At the r²SCAN level, Sm$_2$Fe$_2$O$_3$Se$_2$ in I4/mmm shows an in-plane (ab) hole effective mass of 3.4 m₀. At the r2SCAN+rVV10 level, BiPaTe$_4$ in P2/m shows a m$_h$* (∥ b) of 0.52 m₀, a hole mass 5° off [101] of 0.59 m₀ and a hole mass 7° off [10$\bar{1}$] of 3.5 m₀. At the r2SCAN+U+rVV10 level, K4VCl6 in P4/mnc shows a m$_h$* (∥ c) of 34 m₀. According to r2SCAN+rVV10, KLiCu2Cl4 in I222 has a m$_h$* (∥ b) of 0.94 m₀, a m$_h$* (∥ c) of 1.4 m₀ and a hole eff. mass (a direction) of 1.5 m₀. At the r²SCAN level, BaY2MgO5 in Immm shows a m$_h$* (∥ b) of 0.88 m₀, a hole eff. mass (a direction) of 7.5 m₀ and a m$_h$* (∥ c) of 11 m₀. According to r²SCAN, Zr$_2$ON$_2$ in P1 has a hole mass 8° off [110] of 0.90 m₀, a hole mass 11° off [011] of 1.8 m₀ and a hole mass 8° off [101] of 7.7 m₀. According to r²SCAN, Sr$_6$CdZr(BO$_3$)$_6$ in R$\bar{3}$ has an in-plane (ab) hole effective mass of 7.2 m₀ and a m$_h$* (∥ c) of 6.1 m₀. According to r2SCAN+rVV10, C$_{16}$H$_{13}$ClO$_3$ in P$\bar{1}$ has a hole eff. mass (a direction) of 2.9 m₀ and an effective mass of holes at 5° to the c-axis of 48 m₀. According to r²SCAN, PtAlTaO$_6$ in P4$_2$nm has an in-plane (ab) hole effective mass of 2.0 m₀ and a m$_h$* (∥ c) of 22 m₀. At the r²SCAN level, yttrium heptatantalate in P$\bar{6}$c2 shows an in-plane (ab) hole effective mass of 7.7 m₀ and a m$_h$* (∥ c) of 11 m₀. At the r2SCAN+U level, K$_2$MnF$_5$·H$_2$O in P2$_1$/m shows a m$_h$* (∥ b) of 1.2 m₀. According to r2SCAN+rVV10, ordered CdTe$_{0.75}$Se$_{0.25}$ in R3m has an in-plane (ab) hole effective mass of 0.48 m₀ and a m$_h$* (∥ c) of 3.6 m₀. According to r²SCAN, Sr4PbO5 in I4 has an in-plane (ab) hole effective mass of 15 m₀ and a m$_h$* (∥ c) of 0.32 m₀. According to r2SCAN+rVV10, indium(III) chloride in C2/m has a hole mass 10° off [101] of 1.6 m₀, a hole mass 9° off [10$\bar{1}$] of 6.1 m₀ and a m$_h$* (∥ b) of 6.8 m₀. At the r2SCAN+U level, MgCrV(PO$_4$)$_2$(OH)$_2$ in P$\bar{1}$ shows a hole mass 13° off [111] of 5.5 m₀ and a hole effective mass at 7° from the b axis of 6.3 m₀. At the r²SCAN level, ordered Hg$_{0.2}$Cd$_{0.8}$F$_2$ in R$\bar{3}$m shows an in-plane (ab) hole effective mass of 2.9 m₀.